Calculations on MnSn2 (space group I4/mcm) with GGA-PBEsol yield a cell volume V of 225.1 Å³ and a number of atoms in the cell of 12. With OFR2, we obtain for kesterite-type Cu2GeS4Zn a cell volume V (16 atoms) of 292.3 Å³. With GGA-PBEsol, we obtain for Cd4STe3 (space group Amm2, orthorhombic) (remark: doubtful: two programs disagree under PBEsol) a cell volume V of 533.4 Å³, a number of formula units Z of 2 and a volume per atom of 33.34 Å³. With GGA-PBEsol, we obtain for 2H-SiC (space group P63mc) a cell volume V (4 atoms) of 41.58 Å³. With r²SCAN, we obtain for Se2TeY2 (space group Immm, orthorhombic) a cell volume V (Z = 2) of 322.4 Å³. Calculations on AuAg (space group Pm-3m) with PET-OMat-S (machine-learned potential) yield a cell volume V of 35.93 Å³ and a number of atoms in the cell of 2. Calculations on ZrTaSe2Te2 (space group P2/m) with SevenNet-l3i5 (machine-learned potential) (remark: doubtful: it relaxed to a cell whose proportions differ from the given one's by over 8%) yield a cell volume V (6 atoms) of 174.2 Å³. With PET-OMAD-S (machine-learned potential), we obtain for rock-salt SnTe (space group Fm-3m, cubic) a cell volume V of 247.8 Å³, a number of formula units Z of 4 and a volume per atom of 30.97 Å³. With PET-OMat-S (machine-learned potential), we obtain for IrNi5Zn6 (space group Cmmm, orthorhombic) a cell volume V of 297.3 Å³ and a number of atoms in the cell of 24. Calculations on Hg3MgSe4 (space group C2/m, monoclinic) with r²SCAN yield a cell volume V of 393.0 Å³, a number of formula units Z of 2 and a volume per atom of 24.56 Å³. With GGA-PBE, we obtain for EuN2Si (space group P3m1, trigonal) a cell volume V (4 atoms) of 56.19 Å³ and a volume per atom of 14.05 Å³. Calculations on In2LaZn (space group Cmcm, orthorhombic) with r²SCAN yield a cell volume V of 397.4 Å³ and a number of atoms in the cell of 16. With GGA-PBEsol, we obtain for CdCu2O3 (space group Pmmn, orthorhombic) a cell volume V (Z = 2) of 140.9 Å³. Calculations on SrVAlS4 (space group P4/nbm) with HISS yield a cell volume V of 337.1 Å³ and a number of atoms in the cell of 14. Calculations on AlO4RbTi (space group P-1, triclinic) with r2SCAN+rVV10 yield a cell volume V of 359.8 Å³ and a number of atoms in the cell of 28. With LDA, we obtain for AlB6N6P (space group Fmm2) a cell volume V of 567.1 Å³ and a number of formula units Z of 4. Calculations on Co2CuSc4 (space group R-3m, rhombohedral) with r2SCAN+rVV10 yield a cell volume V (hexagonal axes, 21 atoms) of 358.5 Å³. Calculations on GaInN5Sc3 (space group Imm2, orthorhombic) with HSE yield a cell volume V of 225.1 Å³ and a number of atoms in the cell of 20. Calculations on MgZn5Y4Mn2 (space group I4mm) with PET-OMat-S (machine-learned potential) yield a cell volume V of 490.4 Å³ and a number of atoms in the cell of 24. With SevenNet-l3i5 (machine-learned potential), we obtain for Br6GePbTl2 (space group R3, rhombohedral) a cell volume V (hexagonal axes) of 1232 Å³, a number of formula units Z of 3 and a volume per atom of 41.08 Å³. Calculations on SnTe5Zn4 (space group Imm2, orthorhombic) with r²SCAN yield a cell volume V (Z = 2) of 626.7 Å³. Calculations on Cs2IN3 (space group P4/mbm, tetragonal) with PBEsol+D3(BJ) yield a cell volume V (Z = 2) of 331.9 Å³. Calculations on AuGaScY (space group P-42m, tetragonal) with PET-OMAD-S (machine-learned potential) yield a cell volume V (16 atoms) of 327.5 Å³ and a volume per atom of 20.47 Å³. With GGA-PBEsol, we obtain for WCr (space group Pm-3m) a cell volume V of 26.86 Å³ and a number of formula units Z of 1. With PET-OMat-S+D3(BJ) (machine-learned potential), we obtain for α-CdP2 a cell volume V (12 atoms) of 275.6 Å³. Calculations on In2SeS2 (space group I41md) with r2SCAN+rVV10 yield a cell volume V of 603.2 Å³ and a number of formula units Z of 4. With r2SCAN+rVV10, we obtain for Ti3Sn7O20 (space group Cmmm) a cell volume V (60 atoms) of 690.6 Å³ and a volume per atom of 11.51 Å³. Calculations on GaLa2Rh2 (space group Cmce, orthorhombic) with r²SCAN yield a cell volume V (Z = 4) of 440.9 Å³ and a volume per atom of 22.05 Å³. Calculations on As3Bi2PSb2 (space group Cm, monoclinic) with r²SCAN yield a cell volume V of 435.4 Å³ and a number of formula units Z of 2. With GGA-PBE, we obtain for AsCa2K2Sb (space group P4mm, tetragonal) a cell volume V of 220.3 Å³, a number of atoms in the cell of 6 and a volume per atom of 36.72 Å³. With HSE, we obtain for Cr3MnO8 (space group Cm, monoclinic) a cell volume V (Z = 2) of 258.1 Å³ and a volume per atom of 10.76 Å³. With GGA-PBE, we obtain for FeSc9V4 (space group P63/mmc, hexagonal) a cell volume V (Z = 2) of 565.3 Å³ and a volume per atom of 20.19 Å³.